rhombohedral CeKNO (space group #160) by r²SCAN => E$_{hull}$ 33 meV atom⁻¹, E$_{coh}$ per atom 5.04 eV atom⁻¹, density ρ 4.88 g/cm³
hexagonal Ba$_4$Br$_6$O (space group #186) by r²SCAN+rVV10 => E$_{hull}$ 0.0 meV atom⁻¹, E$_{coh}$ per atom 4.55 eV atom⁻¹, density ρ 4.78 g/cm³
Zr11VO24 (space group P1) by r²SCAN+U => E$_{hull}$ 21 meV atom⁻¹, density ρ 5.67 g/cm³
Na3Ti2VO6 (space group P-1) by r²SCAN+U => E$_{hull}$ 0.0 meV atom⁻¹, density ρ 4.01 g/cm³
monoclinic CoLiS$_3$U (space group #11) by r²SCAN => E$_{hull}$ 55 meV atom⁻¹, E$_{coh}$ per atom 4.77 eV atom⁻¹, density ρ 5.87 g/cm³, SOC-corrected formation energy -1.334 eV atom⁻¹
tetragonal BiLaO$_8$V$_2$ (space group #119) by r²SCAN => E$_{hull}$ 7 meV atom⁻¹, E$_{coh}$ per atom 5.88 eV atom⁻¹, density ρ 5.41 g/cm³, SOC-corrected formation energy -2.647 eV atom⁻¹
monoclinic BrCl$_4$LiPb$_2$ (space group #12) by r²SCAN+rVV10 => E$_{hull}$ 34 meV atom⁻¹, E$_{coh}$ per atom 3.34 eV atom⁻¹, density ρ 5.39 g/cm³, SOC-corrected formation energy -1.448 eV atom⁻¹
monoclinic AsS$_2$ (space group #12) by r²SCAN+rVV10 => E$_{hull}$ 59 meV atom⁻¹, E$_{coh}$ per atom 3.16 eV atom⁻¹, density ρ 3.58 g/cm³
Li4NiPd3O8 (space group C2/m) by r²SCAN+U => E$_{hull}$ 78 meV atom⁻¹, density ρ 5.69 g/cm³
rhombohedral Nb$_3$O$_6$Ti (space group #148) by r²SCAN+U => E$_{hull}$ 0.0 meV atom⁻¹, density ρ 5.36 g/cm³
ZnS (space group P3m1) by r²SCAN => E$_{hull}$ 0.0 meV atom⁻¹, E$_{coh}$ per atom 3.19 eV atom⁻¹, density ρ 4.13 g/cm³ [measured: ZnS (phase not stated): density 4.05 g/cm³; ZnS (zinc blende, F-43m): cohesive energy 609 kJ/mol]
triclinic Fe$_4$Li$_8$O$_{11}$ (space group #1) by r²SCAN+U => E$_{hull}$ 31 meV atom⁻¹, density ρ 3.58 g/cm³
orthorhombic Al$_2$SSe$_2$ (space group #44) by r²SCAN+rVV10 => E$_{hull}$ 19 meV atom⁻¹, E$_{coh}$ per atom 4.26 eV atom⁻¹, density ρ 3.40 g/cm³
tetragonal NaCu$_2$CmF$_8$ (space group #97) by r²SCAN => E$_{hull}$ 0.0 meV atom⁻¹, E$_{coh}$ per atom 4.49 eV atom⁻¹, density ρ 5.91 g/cm³, total moment μ$_{tot}$ 5 μB per formula unit, SOC-corrected formation energy -2.841 eV atom⁻¹
orthorhombic Au$_2$GaSr$_6$ (space group #69) by r²SCAN+rVV10 => E$_{hull}$ 43 meV atom⁻¹, E$_{coh}$ per atom 2.93 eV atom⁻¹, density ρ 5.10 g/cm³, SOC-corrected formation energy -0.448 eV atom⁻¹
C16H22O10Pb2 (space group P-1) by r²SCAN+rVV10 => E$_{hull}$ 100 meV atom⁻¹, E$_{coh}$ per atom 4.75 eV atom⁻¹, density ρ 2.71 g/cm³, SOC-corrected formation energy -0.545 eV atom⁻¹